YTl3 in P63/mmc, no. 194; r²SCAN; formation energy: -0.2 eV/atom
SiRuGe in P4/nmm; PET-MAD-S 1.6 (machine-learned potential); formation energy: -0.3 eV/atom
K2AgVS4 in Fddd, no. 70; r2SCAN+rVV10; formation energy: -1.1 eV/atom
GaAl2PSb2 in Cm, no. 8; PET-MAD-S 1.6 (machine-learned potential); formation energy: -0.3 eV/atom